First-principles data

At the HSE level, a Bi monovacancy (V_Bi) in Aurivillius-phase Bi2W2O9 [Pbcn, #60] (remark: further charges may be stable) shows a (+3/+2) CTL above the VBM of 0.74 eV, a (+3/+2) CTL below the CBM of 2.83 eV, a (+2/+1) CTL above the VBM of 0.92 eV, a (+2/+1) CTL below the CBM of 2.65 eV, a (+1/-3) CTL above the VBM of 1.38 eV and a (+1/-3) CTL below the CBM of 2.19 eV. At the r²SCAN with HSE06 band edges level, Zr replacing Lu (Zr_Lu) in M-fergusonite LuNbO4 (remark: further charges may be stable) shows a (+1/0) CTL above the VBM of 4.24 eV and a (+1/0) CTL below the CBM of 0.99 eV. At the DD-RSH-CAM level, Cl at an interstitial site (Cl_i) in Ge shows a (+1/0) CTL above the VBM of 0.69 eV and a (+1/0) CTL below the CBM of 0.00 eV. According to r²SCAN, a Sc–W defect pair (Sc_Hf–W_Hf) in ordered Hf0.5Zr0.5O2 [Pc, #7] (chemically ordered alloy) (remark: some electrons of Sc_Hf–W_Hf(-4) may be the host's own) has a (-2/-4) CTL above the VBM of 4.24 eV. At the r²SCAN+rVV10 with HSE06 band edges level, As on S's site in PtP2S6 [C2] (site 4c at 0.24 0.16 0.24) shows a (+1/0) CTL above the VBM of 0.51 eV and a (+1/0) CTL below the CBM of 1.41 eV. At the HSE level, a Mg–N defect pair (Mg_Sc–N_O) in cubic Sc2O3 (remark: Mg_Sc–N_O(+4) can rearrange into a lower defect; the host may rearrange around Mg_Sc–N_O(+4)) shows a (+4/+3) CTL above the VBM of 0.62 eV and a (+4/+3) CTL below the CBM of 5.08 eV. According to HSE, interstitial H in SrPTe3 [P21/c] has a (+1/-1) CTL above the VBM of 1.01 eV and a (+1/-1) CTL below the CBM of 0.84 eV. At the r²SCAN level, Li replacing Ga (Li_Ga) in beta-Ga2O3 [C2/m, #12] shows a (+1/0) CTL above the VBM of 0.24 eV, a (0/-1) CTL above the VBM of 0.61 eV and a (-1/-2) CTL above the VBM of 0.84 eV. According to DD-RSH-CAM, Li replacing Mg (Li_Mg) in orthorhombic Mg2 O4 Si1 [Cmc21, #36] (crystallographic site 4a located at 0, 0.36, 0.17) (remark: further charges may be stable) has a (0/-1) CTL above the VBM of 2.14 eV and a (0/-1) CTL below the CBM of 6.56 eV. At the HSE level, Pb on Sm's site in Pb2SmAl3O8 [Pn-3m] (remark: further charges may be stable; The perfect crystal gains by a distortion that a defect or a carrier set off in another calculation, so it is probably unstable at 0 K, and these numbers are for the undistorted form; 4f levels left out) shows a (+1/-1) CTL above the VBM of 1.40 eV and a (+1/-1) CTL below the CBM of 2.68 eV. According to HSE, F replacing O (F_O) in monoclinic Ca1 Ge4 O9 [C2, #5] (crystallographic site 4c, frac. coords. [0.22, 0.67, 0.4]) has a (+1/-1) CTL above the VBM of 3.93 eV and a (+1/-1) CTL below the CBM of 1.24 eV. At the r²SCAN+rVV10 with HSE06 band edges level, Ti on V's site in V2O5 [Cmcm] shows a (+3/+2) CTL above the VBM of 0.48 eV, a (+3/+2) CTL below the CBM of 3.22 eV, a (+2/+1) CTL above the VBM of 1.67 eV, a (+2/+1) CTL below the CBM of 2.04 eV, a (+1/-1) CTL above the VBM of 2.16 eV and a (+1/-1) CTL below the CBM of 1.54 eV. According to DD-RSH-CAM, an As antisite on the In site (As_In) in monoclinic indium aluminum arsenide (InAl2As3) [Cc, #9] has a (+2/+1) CTL above the VBM of 0.63 eV, a (+2/+1) CTL below the CBM of 1.54 eV, a (+1/0) CTL above the VBM of 1.03 eV, a (+1/0) CTL below the CBM of 1.14 eV, a (0/-1) CTL above the VBM of 2.08 eV and a (0/-1) CTL below the CBM of 0.10 eV. At the HSE level, a calcium–fluorine divacancy (V_Ca–V_F) in cubic calcium fluoride (CaF2) [Fm-3m, #225] (remark: the host may rearrange around v_Ca–v_F(+1)) shows a (+1/0) CTL above the VBM of 1.25 eV and a (+1/0) CTL below the CBM of 8.20 eV. At the r²SCAN level, a N–Ti defect pair (N_S–Ti_Mo) in 2H-MoS2 shows a (-1/-2) CTL above the VBM of 0.67 eV. At the r²SCAN with HSE06 band edges level, Cr replacing Zn (Cr_Zn) in cubic zinc beryllium telluride (ZnBe3Te4) [P-43m, #215] shows a (+1/0) CTL above the VBM of 0.32 eV, a (+1/0) CTL below the CBM of 2.39 eV, a (0/-1) CTL above the VBM of 1.37 eV and a (0/-1) CTL below the CBM of 1.34 eV. At the DD-RSH-CAM level, W at an interstitial site (W_i) in orthorhombic C1 N4 Si2 [Aea2, #41] shows a (+1/0) CTL above the VBM of 3.08 eV, a (+1/0) CTL below the CBM of 4.38 eV, a (0/-1) CTL above the VBM of 4.90 eV, a (0/-1) CTL below the CBM of 2.57 eV, a (-1/-3) CTL above the VBM of 6.22 eV and a (-1/-3) CTL below the CBM of 1.25 eV. At the HSE level, Zr replacing La (Zr_La) in triclinic lanthanum tungsten oxide (La2W2O9) [P-1, #2] (Wyckoff site 2i, x = 0.34, y = 0.85, z = 0.74) (remark: further charges may be stable) shows a (+1/0) CTL above the VBM of 3.77 eV and a (+1/0) CTL below the CBM of 0.72 eV. According to r²SCAN with HSE06 band edges, Sc vacancy in half-Heusler ScNiSb [F-43m] (remark: further charges may be stable) has a (-1/-2) CTL above the VBM of 0.02 eV, a (-1/-2) CTL below the CBM of 0.37 eV, a (-2/-3) CTL above the VBM of 0.15 eV and a (-2/-3) CTL below the CBM of 0.24 eV. According to HSE, H at an interstitial site (H_i) in cubic Ba4 O19 Sb6 [I23, #197] has a (+1/0) CTL above the VBM of 2.73 eV and a (+1/0) CTL below the CBM of 0.05 eV. According to DD-RSH-CAM, an O monovacancy (V_O) in monoclinic strontium molybdenum oxide (SrMoO4) [P21/c, #14] (4e site (0.12, 0.65, 0.61)) (remark: further charges may be stable) has a (+2/+1) CTL above the VBM of 4.89 eV, a (+2/+1) CTL below the CBM of 2.82 eV, a (+1/0) CTL above the VBM of 5.50 eV and a (+1/0) CTL below the CBM of 2.21 eV. At the r²SCAN+rVV10 with HSE06 band edges level, F replacing S (F_S) in orthorhombic Cd3 S2 Se1 [Fdd2, #43] (crystallographic site 8a located at 0, 0, 0.63) (remark: further charges may be stable) shows a (+1/-1) CTL above the VBM of 1.82 eV and a (+1/-1) CTL below the CBM of 0.07 eV. According to r²SCAN with HSE06 band edges, Cl replacing O (Cl_O) in triclinic At4 Ge1 O12 [P-1, #2] (Wyckoff site 2i, x = 0.16, y = 0.24, z = 0.88) has a (+1/-1) CTL above the VBM of 2.22 eV and a (+1/-1) CTL below the CBM of 1.08 eV. According to HSE, Zn vacancy in Zn8Se7S [F-43m] (site 16e at 0.62 0.62 0.62) has a (+2/0) CTL above the VBM of 0.29 eV, a (+2/0) CTL below the CBM of 2.17 eV, a (0/-1) CTL above the VBM of 0.57 eV, a (0/-1) CTL below the CBM of 1.89 eV, a (-1/-2) CTL above the VBM of 0.75 eV and a (-1/-2) CTL below the CBM of 1.71 eV. At the r²SCAN+rVV10 with HSE06 band edges level, Al replacing Sn (Al_Sn) in tetragonal Ag1 Cd1 Cu1 Se4 Sn1 [I-4, #82] shows a (0/-1) CTL above the VBM of 0.03 eV and a (0/-1) CTL below the CBM of 0.58 eV. According to HSE, a Se monovacancy (V_Se) in tetragonal Ba1 Cu1 F1 Se1 [P4/nmm, #129] has a (+2/0) CTL above the VBM of 0.63 eV, a (+2/0) CTL below the CBM of 1.92 eV, a (0/-1) CTL above the VBM of 2.07 eV, a (0/-1) CTL below the CBM of 0.47 eV, a (-1/-2) CTL above the VBM of 2.29 eV and a (-1/-2) CTL below the CBM of 0.26 eV. According to r²SCAN+rVV10 with HSE06 band edges, F replacing Se (F_Se) in monoclinic As1 In1 Se3 [C2/m, #12] (Wyckoff site 4i, x = 0.32, y = 0, z = 0.41) has a (+1/0) CTL above the VBM of 0.83 eV and a (+1/0) CTL below the CBM of 0.05 eV. According to HSE, N replacing O (N_O) in monoclinic Ca1 Mg1 O6 Si2 [C2/c, #15] (Wyck. 8f, x/a = 0.15, y/b = 0.49, z/c = 0.43) has a (+1/0) CTL above the VBM of 1.29 eV, a (+1/0) CTL below the CBM of 5.21 eV, a (0/-1) CTL above the VBM of 2.83 eV and a (0/-1) CTL below the CBM of 3.68 eV. According to HSE, a B–B defect pair (B_Be–B_Be) in alpha-BeO (remark: the host may rearrange around B_Be–B_Be(-4); B_Be–B_Be(-4) may not be converged) has a (-2/-4) CTL above the VBM of 7.83 eV and a (-2/-4) CTL below the CBM of 1.75 eV. According to HSE, Li replacing Zn (Li_Zn) in rhombohedral Al1 Sb1 Te1 Zn1 [R3m, #160] has a (0/-1) CTL above the VBM of 0.05 eV and a (0/-1) CTL below the CBM of 2.00 eV. According to HSE, C on O's site in amorphous MgAl2O4 (mean over sites) (remark: this method failed its lab check; a learned potential made the glass) has a (0/-2) CTL above the VBM of 3.57 eV and a (0/-2) CTL below the CBM of 1.61 eV. At the HSE level, a Ga–H defect pair (Ga_Si–H_i) in zinc-blende Si0.5Ge0.5 (chemically ordered alloy) shows a (0/-2) CTL above the VBM of 1.05 eV and a (0/-2) CTL below the CBM of 0.05 eV.